Computed values

[EAM (force field)] Fe2Pd3Ni3 [Pmmm, #47]: unit cell volume (8 atoms) = 102.1 Å³, volume per atom = 12.77 Å³
[PET-MAD-S 1.6 (machine-learned potential)] Ga4N2PAs [P-42m, #111]: cell volume = 127.8 Å³, number of formula units Z = 1
[r²SCAN] Ca2ZrSnO6 [I4/m, #87]: cell volume (20 atoms) = 258.5 Å³, volume per atom = 12.92 Å³
[PET-MAD-S 1.6 (machine-learned potential)] InAlN2 [Pmm2, #25]: unit cell volume = 153.6 Å³, number of formula units Z = 3
[r²SCAN] CaBeSi [P63/mmc, #194]: cell volume V = 113.8 Å³, number of formula units Z = 2
[GGA-PBEsol] Ir4PtNi2Al [R-3m]: unit cell volume (hexagonal axes) = 318.7 Å³, number of formula units Z = 3
[r²SCAN] RuAs3O7 [C2221, #20]: cell volume = 572.0 Å³, number of atoms in the cell = 44, volume per atom = 13.00 Å³
[GGA-PBE] NaAg3Ta2Sb2O12 [R3, #146]: volume of the unit cell (hexagonal axes, 60 atoms) = 735.9 Å³, volume per atom = 12.26 Å³